[r2SCAN+U] AlVSbO6 (space group P42nm): heat capacity C_v at 50 K = 9.0 J/(mol K), heat capacity C_v at 100 K = 41.4 J/(mol K), heat capacity C_v at 200 K = 110.7 J/(mol K), heat capacity C_v at 298 K = 154.8 J/(mol K), heat capacity C_v at 600 K = 202.5 J/(mol K), heat capacity C_v at 1000 K = 216.0 J/(mol K)
[r2SCAN] NaGdO2 (space group I41/amd): heat capacity C_v at 50 K = 16.0 J/(mol K), heat capacity C_v at 100 K = 40.8 J/(mol K), heat capacity C_v at 200 K = 72.8 J/(mol K), heat capacity C_v at 298 K = 85.2 J/(mol K), heat capacity C_v at 600 K = 95.6 J/(mol K), heat capacity C_v at 1000 K = 98.4 J/(mol K)
[r2SCAN] PrSbO4 (space group P21/c): heat capacity C_v at 50 K = 18.0 J/(mol K), heat capacity C_v at 100 K = 48.0 J/(mol K), heat capacity C_v at 200 K = 91.2 J/(mol K), heat capacity C_v at 298 K = 114.6 J/(mol K), heat capacity C_v at 600 K = 138.6 J/(mol K), heat capacity C_v at 1000 K = 145.8 J/(mol K)
[r2SCAN+U] AlMoO4 (space group Cmmm): heat capacity C_v at 50 K = 7.2 J/(mol K), heat capacity C_v at 100 K = 30.0 J/(mol K), heat capacity C_v at 200 K = 76.8 J/(mol K), heat capacity C_v at 298 K = 105.0 J/(mol K), heat capacity C_v at 600 K = 135.0 J/(mol K), heat capacity C_v at 1000 K = 144.0 J/(mol K)
[r2SCAN] Ca3Ga2N4 (space group C2/c): heat capacity C_v at 50 K = 22.5 J/(mol K), heat capacity C_v at 100 K = 75.6 J/(mol K), heat capacity C_v at 200 K = 146.7 J/(mol K), heat capacity C_v at 298 K = 180.0 J/(mol K), heat capacity C_v at 600 K = 211.5 J/(mol K), heat capacity C_v at 1000 K = 219.6 J/(mol K)
[r2SCAN+U] KGe2V3O9 (space group P63/mmc): heat capacity C_v at 50 K = 42 J/(mol K), heat capacity C_v at 100 K = 110 J/(mol K), heat capacity C_v at 200 K = 216 J/(mol K), heat capacity C_v at 298 K = 276 J/(mol K), heat capacity C_v at 600 K = 342 J/(mol K), heat capacity C_v at 1000 K = 362 J/(mol K)
[r2SCAN+rVV10] BiCu3O2(SeO3)2I (space group Pmmn): heat capacity C_v at 50 K = 82 J/(mol K), heat capacity C_v at 100 K = 158 J/(mol K), heat capacity C_v at 200 K = 249 J/(mol K), heat capacity C_v at 298 K = 298 J/(mol K), heat capacity C_v at 600 K = 350 J/(mol K), heat capacity C_v at 1000 K = 364 J/(mol K)
[r2SCAN+U] CeAsO4 (space group P21/c): heat capacity C_v at 50 K = 23.4 J/(mol K), heat capacity C_v at 100 K = 55.2 J/(mol K), heat capacity C_v at 200 K = 91.8 J/(mol K), heat capacity C_v at 298 K = 112.2 J/(mol K), heat capacity C_v at 600 K = 136.8 J/(mol K), heat capacity C_v at 1000 K = 144.6 J/(mol K)
[r2SCAN+U] FeRuO4 (space group I41md): heat capacity C_v at 50 K = 10.2 J/(mol K), heat capacity C_v at 100 K = 38.4 J/(mol K), heat capacity C_v at 200 K = 85.8 J/(mol K), heat capacity C_v at 298 K = 111.6 J/(mol K), heat capacity C_v at 600 K = 138.0 J/(mol K), heat capacity C_v at 1000 K = 145.2 J/(mol K)
[r2SCAN] C15 Laves phase BaPd2 (space group Fd-3m): heat capacity C_v at 50 K = 39.6 J/(mol K), heat capacity C_v at 100 K = 62.4 J/(mol K), heat capacity C_v at 200 K = 71.4 J/(mol K), heat capacity C_v at 298 K = 73.2 J/(mol K), heat capacity C_v at 600 K = 74.4 J/(mol K), heat capacity C_v at 1000 K = 74.7 J/(mol K)
[r2SCAN] MgIn2O4 (space group Imma): heat capacity C_v at 50 K = 18.9 J/(mol K), heat capacity C_v at 100 K = 52.5 J/(mol K), heat capacity C_v at 200 K = 107.8 J/(mol K), heat capacity C_v at 298 K = 135.8 J/(mol K), heat capacity C_v at 600 K = 163.1 J/(mol K), heat capacity C_v at 1000 K = 170.1 J/(mol K)
[r2SCAN] Ag2Ga2SeS3 (space group C2): heat capacity C_v at 50 K = 68.8 J/(mol K), heat capacity C_v at 100 K = 120.0 J/(mol K), heat capacity C_v at 200 K = 168.0 J/(mol K), heat capacity C_v at 298 K = 184.0 J/(mol K), heat capacity C_v at 600 K = 195.2 J/(mol K), heat capacity C_v at 1000 K = 198.4 J/(mol K)